{"formula": "ZnGa2SiO6", "sg": "P4/mmm", "xc": "DFT (r2SCAN)", "unit cell volume (10 atoms) [Å³]": 97.82}
{"formula": "ZrV₂N₃", "sg": "P4/nmm", "xc": "mBEEF", "volume of the conventional unit cell (Z = 2) [Å³]": 120.2}
{"formula": "CoCu", "sg": "C2/m", "xc": "PET-OMat-S (machine-learned potential)", "cell volume V (16 atoms) [Å³]": 181.7}
{"formula": "YScMgGa", "sg": "F-43m", "xc": "DFT (r2SCAN)", "cell volume (16 atoms) [Å³]": 356.5}
{"formula": "RbNi3O4", "sg": "P4/mmm", "xc": "r²SCAN+rVV10", "unit-cell volume (8 atoms) [Å³]": 122.8}
{"formula": "2H-NaTaS₂", "xc": "DFT (r2SCAN)", "volume of the unit cell [Å³]": 140.7, "number of atoms in the cell": 8, "volume per atom [Å³]": 17.59}
{"formula": "CaPbSn₂O₆", "sg": "P4/mmm", "xc": "SevenNet-0 (machine-learned potential)", "cell volume V (Z = 1) [Å³]": 137.1}
{"formula": "HfTiO4", "sg": "I-4m2", "xc": "DFT (PBEsol)", "unit cell volume (12 atoms) [Å³]": 150.8}
{"formula": "CoSBr", "sg": "C2/m", "xc": "r²SCAN+rVV10", "volume of the conventional unit cell (12 atoms) [Å³]": 231.1}
{"formula": "W₂CuSn", "sg": "P3", "xc": "DFT (r2SCAN)", "volume of the conventional unit cell (80 atoms) [Å³]": 1534}
{"formula": "IrCo", "sg": "R-3m", "xc": "DFT (PBEsol)", "unit cell volume (hexagonal axes) [Å³]": 74.46, "number of formula units Z": 3, "volume per atom [Å³]": 12.41}
{"formula": "ScCu8In3", "sg": "R3m", "xc": "DFT (r2SCAN)", "unit cell volume (hexagonal axes) [Å³]": 523.4, "number of formula units Z": 3}
{"formula": "tetragonal CrB", "xc": "DFT (PBEsol)", "unit cell volume (16 atoms) [Å³]": 130.1}
{"formula": "Cu₂MoO₅", "sg": "C2/m", "xc": "r²SCAN+U", "conventional cell volume [Å³]": 428.8, "number of formula units Z": 4}
{"formula": "CaMnP₂", "sg": "Amm2", "xc": "DFT (r2SCAN)", "cell volume V (Z = 8) [Å³]": 621.4}
{"formula": "Hf₄TaNb₂C₇", "sg": "Cm", "xc": "DFT (r2SCAN)", "conventional cell volume (Z = 2) [Å³]": 331.8}
{"formula": "CaCuAl", "sg": "P-6m2", "xc": "DFT (LDA)", "cell volume (3 atoms) [Å³]": 59.74}
{"formula": "Au2O", "sg": "Pn-3m", "xc": "PET-MAD-S 1.6 (machine-learned potential)", "unit cell volume (Z = 2) [Å³]": 105.9}
{"formula": "ordered Cd₀.₅Zn₀.₅Se", "sg": "P3m1", "xc": "PET-OMat-S (machine-learned potential)", "volume of the conventional unit cell (4 atoms) [Å³]": 106.8}
{"formula": "Sc₄Zr₉S₂₄", "sg": "C2/m", "xc": "r²SCAN+rVV10", "volume of the conventional unit cell (Z = 2) [Å³]": 1683}
{"formula": "TaW₇", "sg": "R-3m", "xc": "DFT (r2SCAN)", "conventional cell volume (hexagonal axes, Z = 3) [Å³]": 385.9, "volume per atom [Å³]": 16.08}
{"formula": "In₂Au₂Sn", "sg": "P3m1", "xc": "MS0", "cell volume [Å³]": 118.2, "number of atoms in the cell": 5}
{"formula": "Cd₄SnSe₃Te₂", "sg": "R3m", "xc": "DFT (r2SCAN)", "unit cell volume (hexagonal axes) [Å³]": 774.0, "number of atoms in the cell": 30}
{"formula": "GaTiTaO₆", "sg": "P4₂nm", "xc": "DFT (r2SCAN)", "volume of the conventional unit cell (18 atoms) [Å³]": 192.2, "volume per atom [Å³]": 10.68}
{"formula": "Hf₂N₂O", "sg": "C2/c", "xc": "DFT (PBEsol)", "unit cell volume [Å³]": 244.6, "number of atoms in the cell": 20}
{"formula": "BaCa2Mg", "sg": "P4mm", "xc": "WC", "cell volume V (Z = 1) [Å³]": 153.0}
{"formula": "Sc₄AgAuHgAl", "sg": "C2/m", "xc": "PET-MAD-S 1.6 (machine-learned potential)", "cell volume [Å³]": 645.7, "number of formula units Z": 4}
{"formula": "NbMoGe₂Si₂", "sg": "Pm", "xc": "PET-OMat-S (machine-learned potential)", "unit cell volume [Å³]": 189.9, "number of formula units Z": 2}
{"formula": "ordered ZnSe₀.₂Te₀.₈", "sg": "I-4", "xc": "PET-MAD-S 1.6 (machine-learned potential)", "cell volume V [Å³]": 545.5, "number of atoms in the cell": 20}
{"formula": "tetragonal BaTiO₃", "sg": "P4mm", "xc": "WC", "unit cell volume (Z = 1) [Å³]": 63.45}
{"formula": "YAsO₃", "sg": "R3m", "xc": "MACE-MPA-0 (machine-learned potential)", "unit cell volume (hexagonal axes) [Å³]": 269.3, "number of formula units Z": 3, "volume per atom [Å³]": 17.95}
{"formula": "ScAl₂InN₄", "sg": "Pmmm", "xc": "MACE-MPA-0+D3(BJ) (machine-learned potential)", "conventional cell volume [Å³]": 82.70, "number of formula units Z": 1}